Computed values

At the r2SCANh level, Ba2ZnWO6 in Fm-3m shows a total magnetic moment per formula unit of 0.00 μB.